Calculated properties

We ran r2SCAN on LaRh2Ga2 [P4/nmm, No. 129] and found that its ΔE_hull is 12 meV per atom, its cohesive energy Ec is 4.99 eV atom⁻¹, its N(EF) is 0.46 per eV per atom, its bare electronic specific heat coefficient γ is 5.40 mJ/(mol K²) and its crystallographic density Dx is 8.54 g cm⁻³. When M'-LuTaO4 is calculated with r2SCAN, the mean linear expansion coefficient α at 300 K is 9.726 10⁻⁶/K, the Grüneisen γ(300 K) is 1.480, the Cp (300 K) is 114.78 J/(mol K) and the absolute entropy at 298.15 K is 119.64 J/(mol K). When Ti5Al2Sn [I4/mcm, No. 140] is calculated with r2SCAN, the ΔE_hull is 74 meV per atom, the cohesive energy Ec is 4.55 eV atom⁻¹, the N(EF) is 0.77 per eV per atom, the bare electronic specific heat coefficient γ is 14.48 mJ/(mol K²), the crystallographic density Dx is 4.87 g cm⁻³ and the DFT+SOC formation energy is -0.320 eV atom⁻¹. We ran r2SCAN on Cr4InGeN2 [P-6m2, No. 187] and found that its ΔE_hull is 88 meV per atom, its cohesive energy Ec is 4.07 eV atom⁻¹, its N(EF) is 0.39 per eV per atom, its bare electronic specific heat coefficient γ is 7.36 mJ/(mol K²) and its crystallographic density Dx is 6.89 g cm⁻³. When Au4Zn4Sn [I4/m, No. 87] is calculated with r2SCAN, the ΔE_hull is 124 meV per atom, the cohesive energy Ec is 2.62 eV atom⁻¹, the N(EF) is 0.30 per eV per atom, the bare electronic specific heat coefficient γ is 6.30 mJ/(mol K²), the crystallographic density Dx is 12.3 g cm⁻³ and the DFT+SOC formation energy is -0.083 eV atom⁻¹. When La6IrO12 [R-3] is calculated with r2SCAN, quasi-harmonic to first order, at constant pressure, with the electrons' part, if any, the r2SCAN isobaric heat capacity at 300 K is 403 J/(mol K). When VAs2 [I4/mmm, No. 139] is calculated with PBEsol+DMFT, the electronic specific heat coefficient is 6.054 mJ/(mol K²). When ordered Rb1.5K0.5S [P-4m2, No. 115] is calculated with r2SCAN+rVV10, the heat capacity at 50 K and constant volume is 38.7 J/(mol K), the heat capacity at 100 K and constant volume is 60.6 J/(mol K), the heat capacity at 200 K and constant volume is 70.8 J/(mol K), the heat capacity at 298 K and constant volume is 72.9 J/(mol K), the heat capacity at 600 K and constant volume is 74.4 J/(mol K) and the heat capacity at 1000 K and constant volume is 74.7 J/(mol K). When BiIn2CrS6 [P21/m] is calculated with r2SCAN+rVV10, the ΔE_hull is 128 meV per atom, the cohesive energy Ec is 3.65 eV atom⁻¹, the N(EF) is 0.09 per eV per atom, the bare electronic specific heat coefficient γ is 2.2 mJ/(mol K²), the crystallographic density Dx is 4.85 g cm⁻³ and the DFT+SOC formation energy is -0.611 eV atom⁻¹. We ran r2SCAN on LaPd4B [P6/mmm, No. 191] and found that its ΔE_hull is 0.0 meV per atom, its cohesive energy Ec is 5.09 eV atom⁻¹, its N(EF) is 0.30 per eV per atom, its bare electronic specific heat coefficient γ is 4.26 mJ/(mol K²) and its crystallographic density Dx is 9.62 g cm⁻³. We ran PBEsol+DMFT on CoNiAs [F-43m, No. 216] and found that its electronic specific heat coefficient is 8.181 mJ/(mol K²). We ran r2SCAN+U on CrIrO4 [Cmmm, No. 65] and found that its ΔE_hull is 0.0 meV per atom, its N(EF) is 0.36 per eV per atom, its bare electronic specific heat coefficient γ is 5.10 mJ/(mol K²), its crystallographic density Dx is 8.35 g cm⁻³ and its DFT+SOC formation energy is -1.611 eV atom⁻¹. When ScCo5P2 [Immm, No. 71] is calculated with r2SCAN, the ΔE_hull is 139 meV per atom, the cohesive energy Ec is 4.82 eV atom⁻¹, the N(EF) is 0.54 per eV per atom, the bare electronic specific heat coefficient γ is 10.16 mJ/(mol K²) and the crystallographic density Dx is 7.00 g cm⁻³. We ran r2SCAN on LaPd4Ga6 [P-6m2, No. 187] and found that its ΔE_hull is 55 meV per atom, its cohesive energy Ec is 4.07 eV atom⁻¹, its N(EF) is 0.34 per eV per atom, its bare electronic specific heat coefficient γ is 8.9 mJ/(mol K²) and its crystallographic density Dx is 8.60 g cm⁻³. We ran r2SCAN on ordered SrAg2In1.5Ga0.5 [P-4m2, No. 115] and found that its ΔE_hull is 63 meV per atom, its cohesive energy Ec is 2.82 eV atom⁻¹, its N(EF) is 0.50 per eV per atom, its bare electronic specific heat coefficient γ is 5.85 mJ/(mol K²) and its crystallographic density Dx is 6.90 g cm⁻³. We ran PET-OMAD-S (machine-learned potential) on LiRhIn2 [Fm-3m, No. 225] and found that its lowest Γ-point phonon frequency excluding acoustic modes (imaginary reported as negative) is 139.0 cm^-1, its mean linear expansion coefficient α at 300 K is 15.07 10⁻⁶/K, its Grüneisen γ(300 K) is 1.899, its Cp (300 K) is 95.28 J/(mol K) and its absolute entropy at 298.15 K is 140.16 J/(mol K). We ran PBEsol+DMFT on HfZr2Ni4Ge4 [Immm, No. 71] (uniaxially strained by -0.5% along [100]) and found that its electronic specific heat coefficient is 11.70 mJ/(mol K²). We ran r2SCAN+rVV10 on C2H10Li2N2O8S2 [C2/c, No. 15] and found that its heat capacity at 50 K and constant volume is 49 J/(mol K), its heat capacity at 100 K and constant volume is 117 J/(mol K), its heat capacity at 200 K and constant volume is 211 J/(mol K), its heat capacity at 298 K and constant volume is 281 J/(mol K), its heat capacity at 600 K and constant volume is 426 J/(mol K) and its heat capacity at 1000 K and constant volume is 517 J/(mol K). When Co2Cu5(100) surface [C2/m, No. 12] (4.1 Å thick film) is calculated with PBEsol+DMFT, the electronic specific heat coefficient is 140.98 mJ/(mol K²). When Y8BTe4S3 [R-3m] is calculated with r2SCAN+rVV10, the ΔE_hull is 11 meV per atom, the cohesive energy Ec is 5.53 eV atom⁻¹, the N(EF) is 0.29 per eV per atom, the bare electronic specific heat coefficient γ is 10.9 mJ/(mol K²), the crystallographic density Dx is 5.59 g cm⁻³ and the DFT+SOC formation energy is -1.758 eV atom⁻¹. When MoCo2 [Cmcm, No. 63] is calculated with r2SCAN, the ΔE_hull is 177 meV per atom, the cohesive energy Ec is 4.85 eV atom⁻¹, the N(EF) is 0.55 per eV per atom, the bare electronic specific heat coefficient γ is 3.87 mJ/(mol K²) and the crystallographic density Dx is 9.65 g cm⁻³. When La3Au [Pnma, No. 62] is calculated with r2SCAN, the ΔE_hull is 17 meV per atom, the cohesive energy Ec is 4.26 eV atom⁻¹, the N(EF) is 0.91 per eV per atom, the bare electronic specific heat coefficient γ is 8.60 mJ/(mol K²), the crystallographic density Dx is 7.54 g cm⁻³ and the DFT+SOC formation energy is -0.477 eV atom⁻¹. When Ba4Pd3Si [Pmm2, No. 25] is calculated with r2SCAN, the ΔE_hull is 71 meV per atom, the cohesive energy Ec is 3.69 eV atom⁻¹, the N(EF) is 0.50 per eV per atom, the bare electronic specific heat coefficient γ is 9.52 mJ/(mol K²) and the crystallographic density Dx is 5.87 g cm⁻³. We ran r2SCAN on Ba2Cu2CoO2S2 [I4/mmm] and found that its phonon entropy Sph(50 K) is 36.9 J/(mol K), its phonon entropy Sph(100 K) is 107.1 J/(mol K), its phonon entropy Sph(200 K) is 221.4 J/(mol K), its phonon entropy Sph(298 K) is 300.6 J/(mol K), its phonon entropy Sph(600 K) is 450.0 J/(mol K) and its phonon entropy Sph(1000 K) is 563.4 J/(mol K).